First-principles data

## KTbCdTe3 (Cmcm), (041) surface
r²SCAN+rVV10 results
γ_surf: 0.38 J/m^2

## (01-1)-oriented Mg2Zr5O12 surface (#2)
DFT (r2SCAN) results
γ_surf: 1.06 J/m^2

## (0001)-oriented NiTiTeO6 surface (#149)
r²SCAN+U results
γ_surf: 0.68 J/m^2

## (100)-oriented Bi5CuS8 surface (#5)
r²SCAN+rVV10 results
γ_surf: 0.46 J/m^2

## (100)-oriented Ti5PtZn2 surface (#139), d_slab = 9.5 Å
DFT (r2SCAN) results
remark: doubtful: it includes the strain energy of another functional's geometry
γ_surf: 1.88 J/m^2

## (100)-oriented Ta3W2Mo surface (#10), d_slab = 5.6 Å
DFT (r2SCAN) results
γ_surf: 3.40 J/m^2

## Ca2Mg(CO3)3 (P31c), (10-15) surface
DFT (r2SCAN) results
remark: may be polar
γ_surf: 0.90 J/m^2

## La2Ga3AlN6 (P1), (010) surface
DFT (PBEsol) results
γ_surf: 1.25 J/m^2